Simulation summary

Task: estimate the HSE06 with r2SCAN's spin-orbit shift result for HfSe2 on Mo0.25W0.75S2.
Answer: computed bandgap of Mo₀.₂₅W₀.₇₅S₂ 2.05 eV and computed bandgap of HfSe₂ 1.13 eV

Q: What does HSE06 with r2SCAN's spin-orbit shift give for 1L-W₀.₅Mo₀.₅S₂/1L-PtTeSe?
A: The computed bandgap of PtTeSe is 1.13 eV and the computed bandgap of W0.5Mo0.5S2 is 2.05 eV.

Q: What does HSE06 with r2SCAN's spin-orbit shift give for 1L-In2Se3-oct/1L-Sb₂Te₂Se (remark: unreliable, as it has next to no gap)?
A: The computed bandgap of Sb₂Te₂Se is 0.762 eV and the computed bandgap of In₂Se₃-oct is 1.504 eV.

Q: What does HSE06 with r2SCAN's spin-orbit shift give for 1L-MoSeS/1L-PtSe₂?
A: The computed bandgap of PtSe₂ is 1.741 eV and the computed bandgap of MoSeS is 1.938 eV.

Q: What does HSE06 with r2SCAN's spin-orbit shift give for 1L-In2Se3-oct/1L-GaS?
A: The computed bandgap of GaS is 3.30 eV and the computed bandgap of In₂Se₃-oct is 1.50 eV.

Task: estimate the HSE06 with r2SCAN's spin-orbit shift result for 1L-CdCl₂/1L-MoTe₂.
Answer: computed bandgap of MoTe₂ 1.37 eV and computed bandgap of CdCl₂ 5.39 eV

Task: estimate the HSE06 with r2SCAN's spin-orbit shift result for 1L-WSeTe/1L-HfSe₂ (remark: unreliable, as it has next to no gap).
Answer: computed bandgap of HfSe₂ 1.13 eV and computed bandgap of WSeTe 1.49 eV

Q: What does HSE06 with r2SCAN's spin-orbit shift give for 1L-phosphorene/1L-GaSe?
A: The computed bandgap of GaSe is 2.983 eV and the computed bandgap of phosphorene is 1.554 eV.